r2SCAN+rVV10 run on hexagonal CdS (11-20) on MgCl2 (0001) finished: work of separation (WoS) = 0.159 J/m2, smallest cross-interface atomic separation = 3.43 Å, interface dipole potential step ΔV = 0.142 eV
r2SCAN+rVV10 run on K4Y3NpS8 (R-3m) finished: principal EFG component Vzz at the Y site = 2.10 ×10²¹ V/m², EFG asymmetry parameter η at the Y site = 0.14
r2SCAN run on Sn2GePb (P-6m2), -0.8% biaxial strain in the (10-10) plane finished: lattice parameter c = 14.95 Å, ρ_calc = 6.471 g/cm3, average nearest-neighbor distance = 2.711 Å, smallest first-neighbour distance of lead = 2.844 Å, distance from lead to the furthest atom in its first coordination sphere = 2.959 Å, lattice strain Δd/d0 of the (10-10) planes = 0.617 %
r2SCAN+rVV10 run on non-crystalline Ga11.2Ge11.2In11.2Zn5O61.2 (remark: a learned potential made the glass) finished: density d = 5.46 g/cm3